First-principles data

Cd4ZnSeTe4 (R3m)
functional: SevenNet-0 (machine-learned potential)
volume of the conventional unit cell (hexagonal axes): 1011 Å³
number of formula units Z: 3

ScZr2Cu3Al3 (Amm2)
functional: r²SCAN
volume of the conventional unit cell: 297.1 Å³
number of formula units Z: 2
volume per atom: 16.51 Å³